According to r2SCAN+U, Cu₁₅Fe₃Sc₁₆AlSnO₃₈N [P3, No. 143] has a unit cell volume (75 atoms) of 929.2 Å³.

According to HSE06, CaRuNiO₆ [P312, No. 149] has a unit-cell volume (9 atoms) of 106.9 Å³ and a volume per atom of 11.88 Å³.

According to r²SCAN, ScAgAu [I4mm, No. 107] has a volume of the unit cell of 110.3 Å³ and a number of formula units Z of 2.

According to r²SCAN, YNbF₆ [Imm2, No. 44] has a volume of the conventional unit cell of 2358 Å³, a number of atoms in the cell of 160 and a volume per atom of 14.74 Å³.

According to r²SCAN, CrNb₅O₆ [I4/mmm, No. 139] has a volume of the conventional unit cell (Z = 2) of 290.4 Å³.

At the r²SCAN level, Rh₃ZnGeTe [P4/nmm, No. 129] shows a unit cell volume of 209.2 Å³ and a number of atoms in the cell of 12.

According to r²SCAN, Ni₁₅AlSi₄ [P4/mmm, No. 123] has a volume of the unit cell (20 atoms) of 210.2 Å³.

At the r2SCAN+rVV10 level, AgNCO [Cm, No. 8] shows a volume of the unit cell (Z = 8) of 437.3 Å³ and a volume per atom of 13.67 Å³.

According to HSE06+D3, IrPSe [Pbca, No. 61] has a volume of the unit cell (24 atoms) of 384.0 Å³ and a volume per atom of 16.00 Å³.

According to Stillinger-Weber (force field), Hg₄SeS₃ [Cm, No. 8] has a unit-cell volume (16 atoms) of 413.3 Å³.

At the r2SCAN+rVV10 level, Al₂Se₃ [Pnma, No. 62] shows a conventional cell volume (20 atoms) of 516.4 Å³ and a volume per atom of 25.82 Å³.

At the MACE-MPA-0 (machine-learned potential) level, GaAlS3 [Cm] shows a unit cell volume of 391.7 Å³ and a number of atoms in the cell of 20.

At the r²SCAN level, V₄Cr₃Ru [Pmmm, No. 47] shows a unit cell volume (Z = 1) of 103.0 Å³ and a volume per atom of 12.88 Å³.

According to PBEsol, SrHg₃F₈ [Pm-3m, No. 221] has a unit cell volume (Z = 1) of 176.1 Å³.

According to r²SCAN, SrCrTiO6 [P-1] has a cell volume V of 259.9 Å³, a number of atoms in the cell of 18 and a volume per atom of 14.44 Å³.

According to r²SCAN, IrCo₂Al₂Ga [I4/mmm, No. 139] has a conventional cell volume (24 atoms) of 292.5 Å³.

At the PET-OMAD-S (machine-learned potential) level, cubic BN shows a unit cell volume (8 atoms) of 46.84 Å³.

According to PBEsol, Co₂AlSiGe [Cm, No. 8] has a unit cell volume of 125.9 Å³ and a number of atoms in the cell of 10.

At the BEEF-vdW level, Ru₂Si [P-62m, No. 189] shows a unit cell volume (Z = 3) of 123.4 Å³ and a volume per atom of 13.71 Å³.

According to HSEsol, Sr2CdSi [Amm2] has a unit-cell volume of 249.2 Å³ and a number of formula units Z of 2.

At the r2SCAN+rVV10 level, Sc₅Sb₄Te [Immm, No. 71] shows a unit-cell volume of 502.8 Å³ and a number of atoms in the cell of 20.

According to r²SCAN, cubic Laves phase TiBe₂ has a cell volume V (24 atoms) of 265.9 Å³ and a volume per atom of 11.08 Å³.

At the PBE level, WC-type NbN shows a unit-cell volume (2 atoms) of 22.25 Å³.

At the r2SCAN+U level, Rb₄CaMn₃F₁₂ [Im-3m, No. 229] shows a unit-cell volume (40 atoms) of 633.2 Å³.

At the r²SCAN level, Pd₅AuBi₂ [Pmma, No. 51] shows a volume of the unit cell (Z = 2) of 285.8 Å³ and a volume per atom of 17.86 Å³.

At the vdW-DF-cx level, Se [I4/mmm, No. 139] shows a conventional cell volume of 91.98 Å³ and a number of atoms in the cell of 4.

According to r²SCAN, ScMnPd₁₄ [P4/mmm, No. 123] has a volume of the conventional unit cell of 241.6 Å³, a number of formula units Z of 1 and a volume per atom of 15.10 Å³.

According to PBE, CaCrN₂ [P4/nmm, No. 129] has a cell volume (Z = 2) of 99.60 Å³ and a volume per atom of 12.45 Å³.

At the HSE06+D3 level, Tl₂WOS₃ [Pnma, No. 62] shows a conventional cell volume of 814.8 Å³ and a number of formula units Z of 4.

According to r²SCAN, InGa₃S₂Te₄ [P1, No. 1] has a cell volume (10 atoms) of 305.7 Å³.

At the r²SCAN level, Ba₂Sc₂O₅ [P4/mmm, No. 123] shows a unit-cell volume (Z = 1) of 141.9 Å³.

According to r²SCAN, LaYAg₂ [Fm-3m, No. 225] has a cell volume of 414.7 Å³ and a number of atoms in the cell of 16.